Simulation summary

## CrSi2 (space group Fddd)
r2SCAN meta-GGA results
me*[001]: 0.37 mₑ
electron effective mass along the a axis: 0.45 mₑ
electron effective mass me* along the b direction: 1.8 mₑ
experiment: CrSi2 (C40, P6222): electron mass 7 m_e (density-of-states, approximate), electron mass 12 m_e (density-of-states)

## Na3AcPu2S6 (space group C2/m)
r2SCAN meta-GGA results
conduction-band effective mass at 3° from the a axis: 25 mₑ

## Cs2AsBr5 (space group I4mm)
r2SCAN+rVV10 results
me* in the ab plane: 0.72 mₑ
me*[001]: 1.1 mₑ

## C24H48N2O2 (space group P-1)
r2SCAN+rVV10 results
conduction-band effective mass at 20° from the a axis: 1.7 mₑ
electron effective mass along a direction 6° from [1−11]: 1.8 mₑ
electron effective mass along a direction 7° from [1−1−1]: 3.9 mₑ